Calculated properties

vdW-DF3-opt2 run on TaTe5 [No. 63] finished: net magnetic moment = 0.00 μB/formula unit
LDA run on MgCrO3 [R-3] (remark: another spin order may be lower) finished: magnetic moment per formula unit = 2.0 μB
r²SCAN+D4 run on ZnNbCl7 [P1] finished: magnetic moment = 0.00 μB per formula unit
r2SCAN run on La5Sn2O12 [No. 12] finished: magnetic moment = 1.00 μB/formula unit
r2SCAN run on monoclinic perovskite bismuth scandate finished: net moment = 0.00 μB/formula unit
r2SCAN run on Cr3Ge2Te4 [Cm] finished: magnetic moment = 0.00 μB/formula unit
r2SCAN run on Mn2IrSi [F-43m] (remark: other calculations of this phase find no net moment) finished: net magnetisation per formula unit = 7.86 Bohr magnetons
r2SCAN run on La2Ni3P4 [No. 115] finished: magnetic moment per formula unit = 0.00 μB
r²SCAN+rVV10 run on Tl2Sn2S3 [No. 199] finished: total spin moment = 0.00 μB per formula unit
r2SCAN run on TbMn2Ge2 [No. 139] (remark: 4f moments left out) finished: total spin moment per formula unit = 0.00 μB
r²SCAN+rVV10 run on InNb4Te4Se4 [R3m] (remark: the magnetic order is undecided) finished: net magnetisation per formula unit = 1.00 Bohr magnetons
r2SCAN run on NaZr6C2 [No. 164] (remark: the magnetic order is undecided) finished: net magnetic moment = 0.46 μB/formula unit